{"formula": "rhombohedral Ag3Cu2NiSn2", "sg": "R3m", "xc": "DFT (PBEsol)", "cell volume V (hexagonal axes) [Å³]": 380.5, "number of atoms in the cell": 24}
{"formula": "cubic AgAlCr4S8", "sg": "F-43m", "xc": "r2SCAN meta-GGA", "cell volume V [Å³]": 1027, "number of atoms in the cell": 56}
{"formula": "tetragonal ZrWTe8", "sg": "P422", "xc": "PET-MAD-S 1.6 (machine-learned potential)", "cell volume V [Å³]": 307.7, "number of atoms in the cell": 10}
{"formula": "tetragonal Ag8Al", "sg": "I4/mmm", "xc": "r2SCAN meta-GGA", "cell volume V [Å³]": 306.2, "number of formula units Z": 2, "volume per atom [Å³]": 17.01}
{"formula": "beta-NaFeO2-type CdGeN2", "xc": "HSE06 hybrid DFT", "cell volume V (Z = 4) [Å³]": 209.0}
{"formula": "LiBF4", "sg": "I41/amd", "xc": "r2SCAN meta-GGA", "cell volume V (24 atoms) [Å³]": 228.5}
{"formula": "SrNiAl4", "sg": "Pmma", "xc": "r2SCAN meta-GGA", "cell volume V (Z = 2) [Å³]": 228.7}
{"formula": "CeIn3S6", "sg": "P21/m", "xc": "r2SCAN meta-GGA", "cell volume V (20 atoms) [Å³]": 448.6}
{"formula": "cubic TiRuIrAl", "sg": "F-43m", "xc": "DFT-LDA", "cell volume V [Å³]": 215.2, "number of atoms in the cell": 16}
{"formula": "hexagonal B15C24N13", "sg": "P-6", "xc": "r2SCAN meta-GGA", "cell volume V [Å³]": 487.2, "number of atoms in the cell": 52}
{"formula": "tetragonal Nb6NiCu", "sg": "I4/mmm", "xc": "r2SCAN meta-GGA", "cell volume V (Z = 2) [Å³]": 261.3}
{"formula": "tetragonal Cs2TiClBr5", "sg": "I4mm", "xc": "DFT (PBEsol)", "cell volume V [Å³]": 590.1, "number of formula units Z": 2}
{"formula": "Pd3Sn4", "sg": "R-3m", "xc": "DFT (PBEsol)", "cell volume V (hexagonal axes, 21 atoms) [Å³]": 436.2, "volume per atom [Å³]": 20.77}
{"formula": "SrPdSb", "sg": "P-6m2", "xc": "r2SCAN-L", "cell volume V [Å³]": 81.65, "number of atoms in the cell": 3}
{"formula": "orthorhombic CdAlSbSe", "sg": "Pmn2_1", "xc": "r2SCAN+rVV10", "cell volume V (8 atoms) [Å³]": 228.3}
{"formula": "tetragonal MgAg2SiTe4", "sg": "I-42m", "xc": "SG4", "cell volume V (16 atoms) [Å³]": 484.9}